Computed values

Formula  Symmetry  System  Method  Binding energy for single-Ag insertion [eV]  Partial atomic volume of a single added Ag atom [Å^3]  Change in total magnetization of the cell upon insertion of one Ag atom [Bohr magnetons]
monoclinic Mg14SnTe16  Cm  Ag at an interstitial site  r²SCAN+rVV10  0.33  31.9  1